crystal  symmetry  theory  remark  Pugh's ratio B/G  vl [km s⁻¹]  transverse speed of sound [km s⁻¹]  average acoustic velocity [km s⁻¹]  Debye temperature θD [K]  minimal lattice thermal conductivity (k_min) [W/m·K]
Ti2Ni2SnSb  R3m  DFT-r2SCAN  metallic, and in good metals electrons carry most of the heat  1.87  5.68  3.17  3.53  407  1.0
SnN2F2  Cm  r2SCAN+rVV10  -  2.55  2.33  1.18  1.33  148  0.37
Ca5LaTe6  C2/m, monoclinic  r2SCAN+rVV10  metallic, and in good metals electrons carry most of the heat  1.62  4.13  2.40  2.66  249  0.49
CrPS3  Pnma  r2SCAN+rVV10  -  1.46  4.25  2.54  2.81  311  0.72
CuC10O2N2H8S2  P-1  r2SCAN+rVV10  -  2.25  3.37  1.78  1.99  270  0.80
Ba2Cu3P4  Ibam  DFT-r2SCAN  metallic, and in good metals electrons carry most of the heat  1.71  4.89  2.81  3.12  343  0.80
La3PdAg3  Imm2, orthorhombic  DFT-r2SCAN  metallic, and in good metals electrons carry most of the heat  4.70  3.02  1.23  1.39  138  0.34
Sc4GaAsSe2  P2/m, monoclinic  DFT-r2SCAN  metallic, and in good metals electrons carry most of the heat  1.62  5.51  3.21  3.56  386  0.88